Computed values

| Compound | Space group | Theory | Remark | Result |
|---|---|---|---|---|
| Zr3CrAl3Si2 | P-62m | DFT (r2SCAN) | another spin order may be lower | total magnetic moment 1.47 μB per formula unit |
| C12H10CuN12 | P-1 | r²SCAN+D3(BJ) | - | total spin moment 1.00 μB/formula unit |
| NiV3S6 | P-1 | DFT (r2SCAN) | - | total magnetization 3.0 μB per formula unit |
| V2Cr2C3 | C2/m | DFT (r2SCAN) | - | magnetic moment per formula unit 0.00 μB |